Task: estimate the HSE06 result for YTi2Rh2(100) (I4/mmm) (4.2 Å thin film) (remark: doubtful: it includes the strain energy of another functional's geometry).
Answer: surface energy 1.71 J/m²

Q: What does r2SCAN give for ScTa2Ir9 (P4/mmm)?
A: The quadrupole coupling size (Ta) is 126 MHz and the highest NQR line (Ta) is 26.9 MHz.